- rhombohedral KSbTe2S6 (No. 146): r²SCAN+rVV10 Sb quadrupolar coupling constant CQ (absolute value) 143 MHz, highest nuclear quadrupole resonance frequency of antimony 43.0 MHz
- orthorhombic GaTiSe3 (No. 62): r²SCAN+rVV10 Ti quadrupolar coupling constant CQ (absolute value) 18.9 MHz, highest nuclear quadrupole resonance frequency of titanium 3.91 MHz
- rhombohedral Sc8Ge3Te4S (No. 166): DFT-r2SCAN S quadrupolar coupling constant CQ (absolute value) 0.457 MHz, highest nuclear quadrupole resonance frequency of sulfur 0.229 MHz
- monoclinic InGa2SnS6 (No. 15): DFT-r2SCAN Ga quadrupolar coupling constant CQ (absolute value) 7.78 MHz, highest nuclear quadrupole resonance frequency of gallium 4.47 MHz, EFG Vzz (Sn) -2.66 ×10²¹ V/m², ηQ(Sn) 0.44
- tetragonal Ba2Pd3InGa4 (No. 115): DFT-r2SCAN In quadrupolar coupling constant CQ (absolute value) 112 MHz, highest nuclear quadrupole resonance frequency of indium 18.6 MHz
- monoclinic La2Ni3Zn2 (No. 12): DFT-r2SCAN Zn quadrupolar coupling constant CQ (absolute value) 13.5 MHz, highest nuclear quadrupole resonance frequency of zinc 3.67 MHz
- cubic Sc2Ru3Sn5 (No. 217): DFT-r2SCAN Ru quadrupolar coupling constant CQ (absolute value) 90.8 MHz, highest nuclear quadrupole resonance frequency of ruthenium 27.2 MHz
- orthorhombic Na2CoGeO4 (No. 31): r²SCAN+U Co quadrupolar coupling constant CQ (absolute value) 29.4 MHz, highest nuclear quadrupole resonance frequency of cobalt 5.67 MHz, EFG Vzz (Ge) -1.69 ×10²¹ V/m², ηQ(Ge) 0.75, Ge quadrupolar coupling constant CQ (absolute value) 8.03 MHz, highest nuclear quadrupole resonance frequency of germanium 1.27 MHz
- orthorhombic NH4MoO3(IO3) (No. 33): r²SCAN+U Mo quadrupolar coupling constant CQ (absolute value) 4.28 MHz, highest nuclear quadrupole resonance frequency of molybdenum 1.23 MHz, EFG Vzz (I) -54.1 ×10²¹ V/m², ηQ(I) 0.08, I quadrupolar coupling constant CQ (absolute value) 901 MHz, highest nuclear quadrupole resonance frequency of iodine 270 MHz
- tetragonal TiTaFeRu (No. 99): DFT-r2SCAN Ta quadrupolar coupling constant CQ (absolute value) 241 MHz, highest nuclear quadrupole resonance frequency of tantalum 51.7 MHz, EFG Vzz (Fe) 1.10 ×10²¹ V/m², ηQ(Fe) 0.00, EFG Vzz (Ru) 0.67 ×10²¹ V/m², ηQ(Ru) 0.00
- trigonal AgTe2O6 (No. 162): DFT-r2SCAN O quadrupolar coupling constant CQ (absolute value) 7.99 MHz, highest nuclear quadrupole resonance frequency of oxygen 2.21 MHz
- orthorhombic CsBeScTe3 (No. 63): r²SCAN+rVV10 Be quadrupolar coupling constant CQ (absolute value) 0.228 MHz, highest nuclear quadrupole resonance frequency of beryllium 0.130 MHz, EFG Vzz (Sc) 1.65 ×10²¹ V/m², ηQ(Sc) 0.47, Sc quadrupolar coupling constant CQ (absolute value) 8.80 MHz, highest nuclear quadrupole resonance frequency of scandium 1.84 MHz
- tetragonal Cu9SbAs2S12 (No. 121): DFT-r2SCAN As quadrupolar coupling constant CQ (absolute value) 4.36 MHz, highest nuclear quadrupole resonance frequency of arsenic 2.30 MHz
- trigonal BiInWO6 (No. 163): DFT-r2SCAN O quadrupolar coupling constant CQ (absolute value) 2.22 MHz, highest nuclear quadrupole resonance frequency of oxygen 0.620 MHz
- triclinic KSbIF3 (No. 2): DFT-r2SCAN Sb quadrupolar coupling constant CQ (absolute value) 374 MHz, highest nuclear quadrupole resonance frequency of antimony 110 MHz, EFG Vzz (I) -13.5 ×10²¹ V/m², ηQ(I) 0.57, I quadrupolar coupling constant CQ (absolute value) 225 MHz, highest nuclear quadrupole resonance frequency of iodine 64.0 MHz
- C16H11BrO (Pc): r²SCAN+rVV10 Br quadrupolar coupling constant CQ (absolute value) 537 MHz, highest nuclear quadrupole resonance frequency of bromine 269 MHz